Crystal  Space group  System  Theory  Remark  Result
Pnma YCrO3(100) on F-43m SiC(110)  -  -  r²SCAN+rVV10  -  work of separation 3.54 J/m²; shortest distance across 1.67 Å; interface dipole -1.91 eV
ZnCu2SiTe2S2  C2  for T = 300 K  r2SCAN  -  frequency below which heat is carried in 100 nm grains (50%) 45 cm-1; frequency below which heat is carried in 100 nm grains (90%) 83 cm-1
Pt3Pd3V2  Fmmm  -  PBEsol  -  longitudinal speed of sound in a polycrystal 5.172 km/s; transverse speed of sound in a polycrystal 2.748 km/s; elastic Debye temperature 376.7 K
bromellite (beryllium oxide)  -  O vacancy  PBE0  -  metastable transition level above valence band (0/-1) 8.96 eV; metastable transition level above valence band (-1/-2) 8.63 eV; metastable transition level above valence band (-2/-3) 9.33 eV
SrCmVO4  Aem2  -  r²SCAN+U  -  volume 13.2 Å³ per atom
MgNiRh4Ga2  P4/mmm  -  r2SCAN  -  net moment 0.29 μB per atom
CrPtTe4  P2/m  -  r²SCAN+rVV10  -  elastic constant (C44) 27.4 GPa; elastic constant (C55) 20.0 GPa; elastic constant (C66) 16.3 GPa; elastic constant (C15) 0.7 GPa; elastic constant (C25) 10.7 GPa; elastic constant (C35) -8.7 GPa
Cs2Ho2PuSe6  C2/m  -  r²SCAN+rVV10  -  net moment without 4f moments 0.00 μB per formula unit
STe2  Fmm2  -  rev-vdW-DF2  -  density 5.215 g/cm³; mean distance to the nearest neighbour 2.495 Å; lattice constant a 5.582 Å; lattice constant b 10.43 Å; lattice constant c 6.283 Å; mean distance from the Te site to its first shell of neighbours 2.495 Å
Zn15Hf16OsO48  R3  -  r2SCAN  -  net moment 0.00 μB per atom
CaCr2O9P2  Pnma  -  r²SCAN+U  -  computed least direct gap 2.21 eV
Rb2SbO6H5  P-1  -  r2SCAN  -  electron density of states mass 0.48 m_e; effective density of conduction states at 300 K 8.3e+18 per cm³; distance to the next conduction band 1.55 eV; hole mass 16 m_e; hole density of states mass 14 m_e; effective density of valence states at 300 K 1.4e+21 per cm³
In2BaO4  Pnma  for T = 300 K  r2SCAN  -  median free path (heat carriers) 35 nm; median speed (heat carriers) 2.7 km/s; median lifetime (heat carriers) 12 ps
ZrRhP  Pnma  holes  HSE06 + spin-orbit coupling  -  Seebeck coefficient at 600 K (doping 1e+18 per cm³) 0 μV/K; Seebeck coefficient at 600 K (doping 1e+19 per cm³) 3 μV/K; Seebeck coefficient at 600 K (doping 1e+20 per cm³) 32 μV/K; Seebeck coefficient at 600 K (doping 1e+21 per cm³) 81 μV/K
Al3Au6La2  R-3c  -  r2SCAN  metallic, and in good metals electrons carry most of the heat  bulk over shear modulus 3.24; longitudinal sound speed 3.71 km/s; transverse sound speed 1.74 km/s; mean sound speed 1.96 km/s; Debye temperature 214 K; minimum lattice thermal conductivity 0.54 W/(m K)
Al2MgSe4  R-3m  p-type carriers  r²SCAN + spin-orbit coupling  -  highest power factor over relaxation time (with a coefficient of at least 100 microvolt per K, 300 K) 3.2 ×10¹⁰ W/(m K² s)